Calculated properties

formula  space group  method  bulk modulus B_0 [GPa]
BaNaO6Zr2  P4/mmm, #123  PBEsol  151
GeSr2Zn3  Fmmm, #69  r²SCAN+rVV10  45
La5In2Sn  I4/mcm  r2SCAN  42
AlCuSe4Zn2  I-42m, #121  r2SCAN  68